theta-Al₂Cu by MACE-MPA-0 (machine-learned potential) => unit cell volume (12 atoms) 179.0 Å³
V7Ni (space group I4/mmm) by WC => unit cell volume (16 atoms) 203.2 Å³
C6 Si5 Sn1 (space group P3m1) by SevenNet-l3i5 (machine-learned potential) => unit cell volume 137.1 Å³, number of formula units Z 1
Ba1 Br6 Cs1 K1 Mn1 (space group P3m1) by MACE-MPA-0 (machine-learned potential) => unit cell volume (10 atoms) 427.0 Å³
zinc sulfide ZnS (space group P3m1) by PET-MAD-S 1.6 (machine-learned potential) => unit cell volume (40 atoms) 783.1 Å³
NiAs-type NiS by DFT-LDA => unit cell volume 50.13 Å³, number of atoms in the cell 4
LuZn8Co15S32 (space group R3m) by r2SCAN meta-GGA => unit cell volume (hexagonal axes) 2700 Å³, number of formula units Z 3
NaCl-type RbI by SevenNet-l3i5 (machine-learned potential) => unit cell volume 421.1 Å³, number of formula units Z 4, volume per atom 52.63 Å³
copper molybdenum oxide Cu₆MoO₈ (space group Pm3̄) by GGA-PBEsol => unit cell volume 160.3 Å³, number of atoms in the cell 15, volume per atom 10.69 Å³
cesium tin iodide Cs₂SnI₆ (space group Fm3̄m) by GGA-PBEsol => unit cell volume 1540 Å³, number of atoms in the cell 36
Cs2HgThI6 (space group Fm-3m) by HSEsol => unit cell volume 2199 Å³, number of atoms in the cell 40
sodium zirconium chloride Na₂ZrCl₆ (space group R3̄) by HSE06+D3 => unit cell volume (hexagonal axes) 669.6 Å³, number of formula units Z 3
intermetallic Ti₂W (space group I4/mmm) by r²SCAN+SOC => unit cell volume (6 atoms) 99.23 Å³
Ba4 Ge3 O10 (space group I4/mmm) by GGA-PBEsol => unit cell volume (Z = 2) 442.7 Å³
intermetallic Ni₂Cu₂InBi (space group P6̄m2) by PET-OMat-S (machine-learned potential) => unit cell volume (Z = 1) 93.95 Å³
Nb4Ni (space group Fmmm) by HSE06 hybrid DFT => unit cell volume 325.5 Å³, number of formula units Z 4, volume per atom 16.28 Å³